First-principles data

Within AM05, hexagonal tantalum molybdenum nitride (TaMo₂N₃) in P6̄2m is found to have a cell volume (Z = 1) of 60.55 Å³.

Within GAM, orthorhombic BaSrNi₂Zn₂Ge₄ in C222 is found to have a cell volume of 410.6 Å³ and a number of atoms in the cell of 20.

Within HSE, defect chalcopyrite CdGa2S4 in I-4 is found to have a cell volume of 323.4 Å³, a number of formula units Z of 2 and a volume per atom of 23.10 Å³.

H4FeMnO4 in P2/m was studied in rVV10 (remark: not the ground state), where its cell volume equals 87.70 Å³ and its number of formula units Z equals 1.

orthorhombic Cu₂ZnSiS₂Te₂ in Fmm2 was studied in HSE, where its cell volume (32 atoms) equals 717.0 Å³ and its volume per atom equals 22.41 Å³.

rhombohedral zirconium niobium nitride (ZrNbN₂) in R3̄m was studied in r²SCAN, where its cell volume (hexagonal axes) equals 136.4 Å³ and its number of formula units Z equals 3.

Within r²SCAN, monoclinic hafnium nitride (Hf₃N) in P2₁/m is found to have a cell volume of 138.6 Å³ and a number of formula units Z of 2.

Within PET-MAD-S 1.6 (machine-learned potential), rhombohedral Al₄Sb₃As in R3̄m is found to have a cell volume (hexagonal axes, 24 atoms) of 531.7 Å³ and a volume per atom of 22.15 Å³.

rhombohedral yttrium zirconium nitride (Y₅Zr₃N₈) in R3̄m was studied in r²SCAN+rVV10, where its cell volume (hexagonal axes) equals 642.7 Å³ and its number of atoms in the cell equals 48.

Within r²SCAN, monoclinic tantalum niobium carbide (Ta₄Nb₂C₅) in C2/m is found to have a cell volume of 264.9 Å³, a number of formula units Z of 2 and a volume per atom of 12.04 Å³.

Within GGA-PBE, orthorhombic rubidium copper vanadium selenide (RbCu₂VSe₄) in Ama2 is found to have a cell volume (Z = 4) of 853.1 Å³.

Within GGA-PBEsol, TiCoCuAl in Pmm2 is found to have a cell volume (Z = 1) of 51.00 Å³.

Within GGA-PBEsol, cubic lead scandium bismuth oxide (Pb₂ScBiO₆) in Fm3̄m is found to have a cell volume of 562.7 Å³ and a number of formula units Z of 4.

Within rev-vdW-DF2, monoclinic AlGa₃Te₃Se in Cm (remark: doubtful: it relaxed to a cell whose proportions differ from the given one's by over 8%) is found to have a cell volume (16 atoms) of 468.8 Å³.

trigonal magnesium cobalt oxide (MgCoO₂) in P3m1 was studied in PET-OMat-S (machine-learned potential) (remark: not the ground state), where its cell volume (Z = 1) equals 49.01 Å³ and its volume per atom equals 12.25 Å³.

cubic magnesium iridium boride (Mg₂Ir₆B) in Fm3̄m was studied in GGA-PBEsol, where its cell volume equals 497.5 Å³ and its number of atoms in the cell equals 36.